DFT results

| Crystal | Space group | Method | Result |
|---|---|---|---|
| Cs2Bi2Al2O7 | P-3m1 | HSE | unit cell volume 264.9 Å³; number of formula units Z 1 |
| Nb3WSe2S6 | Imm2 | r2SCAN+rVV10 | unit cell volume (Z = 2) 475.9 Å³; volume per atom 19.83 Å³ |